PbGeP2 in No. 122 by r2SCAN-L → energy of formation 0.06 eV/atom
La2Rh3CuAs4 in No. 115 by r²SCAN → energy of formation -0.99 eV/atom
CaPd4Cu2 in No. 139 by r²SCAN → energy of formation -0.30 eV/atom
BPS4 in I-4 by r²SCAN → energy of formation -0.35 eV/atom
Sr2Ca2Ag15 in No. 166 by r²SCAN → energy of formation -0.15 eV/atom
monoclinic TaNi3 by MS2 → energy of formation -0.32 eV/atom
Ta4Hf3NbC4 in No. 1 by SevenNet-l3i5 (machine-learned potential) → energy of formation -0.65 eV/atom
MgBO2F in Pca21 by r²SCAN → energy of formation -2.99 eV/atom
BaAg2GeAs in No. 107 by r²SCAN → energy of formation -0.51 eV/atom
ZrNbCAs in No. 164 by GGA-PBEsol → energy of formation -0.94 eV/atom
Ti2MoGa2 in No. 127 by r²SCAN → energy of formation -0.40 eV/atom
Pa2PI2 in P-3m1 by r2SCAN+rVV10 → energy of formation -1.17 eV/atom
SrAl2Te4 in P4/nbm by r2SCAN+rVV10 → energy of formation -1.00 eV/atom
ordered FeRh3Al1.5Ga0.5 in No. 107 by PET-OMat-S (machine-learned potential) → energy of formation -0.68 eV/atom
TiMoReS6 in No. 8 by PET-OMat-S (machine-learned potential) (remark: doubtful: it includes the strain energy of another functional's geometry) → energy of formation -0.86 eV/atom
NbPdSi in No. 194 by optB86b-vdW → energy of formation -0.48 eV/atom
Ba2HgO2Br2 in No. 12 by r²SCAN → energy of formation -2.25 eV/atom
CdZn3SeTeS2 in Pmm2 by GGA-PBEsol → energy of formation -0.61 eV/atom
Ba3HfTiSnO9 in P3m1 by GGA-PBEsol → energy of formation -3.05 eV/atom
Ag2SnH6 in No. 164 by r²SCAN → energy of formation 0.46 eV/atom
Pd2CuGe in No. 225 by RPA@r2SCAN → energy of formation -0.37 eV/atom
Ag2AuSb in I4/mmm by r²SCAN → energy of formation 0.05 eV/atom
PaHf in P4/mmm by r²SCAN → energy of formation 0.14 eV/atom
CrSn2Se4 in Pbam by r²SCAN → energy of formation -0.51 eV/atom